Simulation summary

Li2Sn5 [P4/mbm, No. 127] by DFT (r2SCAN) → unit-cell volume 327.7 Å³, number of formula units Z 2
MnPdO4 [P21/c, No. 14] by r2SCAN+U → unit cell volume (Z = 4) 252.5 Å³, volume per atom 10.52 Å³
Co3Cu3Al2 [Amm2] by DFT-PBEsol → volume of the conventional unit cell 181.1 Å³, number of formula units Z 2
K24Ir8O33 [Fmm2, No. 42] by DFT (r2SCAN) → volume of the unit cell 4581 Å³, number of atoms in the cell 260
Sn4S6TeSe [P3m1, No. 156] by MACE-MPA-0+D3(BJ) (machine-learned potential) → cell volume 285.0 Å³, number of atoms in the cell 12, volume per atom 23.75 Å³
LaMg2AsS5 [P21, No. 4] by r2SCAN+rVV10 → conventional cell volume 772.2 Å³, number of atoms in the cell 36
Ba2Pd3 [Immm, No. 71] by BEEF-vdW → unit cell volume (10 atoms) 268.0 Å³, volume per atom 26.80 Å³
BaSrTe2 [P4/mmm, No. 123] by hybrid DFT (HSE06) → unit-cell volume 163.1 Å³, number of formula units Z 1
Cd2WNbN4 [P-6m2] by DFT (LDA) → volume of the conventional unit cell (8 atoms) 89.77 Å³
RuIrGeSi [P4mm, No. 99] by DFT-PBE → conventional cell volume (Z = 1) 55.38 Å³
Nd3TcO7 [Amm2, No. 38] by DFT (r2SCAN) → unit cell volume (Z = 4) 624.4 Å³
IrAgCu2 [P4/mmm, No. 123] by DFT (LDA) → unit cell volume 52.10 Å³, number of formula units Z 1
NbSbO5 [P4/n, No. 85] by DFT-PBEsol → unit cell volume (14 atoms) 188.4 Å³
PtSe2O6F2 [P-3, No. 147] by r2SCAN+rVV10 → unit-cell volume 157.7 Å³, number of atoms in the cell 11
BeCd2O3 [Imm2, No. 44] by MACE-MPA-0 (machine-learned potential) → cell volume (12 atoms) 153.8 Å³
BaIn2Ga2 [I4/mmm, No. 139] by DFT (r2SCAN) → volume of the conventional unit cell (10 atoms) 259.0 Å³